GGA-PBEsol predicts that AuCuSn2 in Pmma has a unit cell volume (Z = 2) of 164.2 Å³ and a volume per atom of 20.52 Å³.
r²SCAN predicts that Mo₇CuBa₂₄O₄₈ in #1 has a cell volume V (Z = 1) of 1286 Å³ and a volume per atom of 16.08 Å³.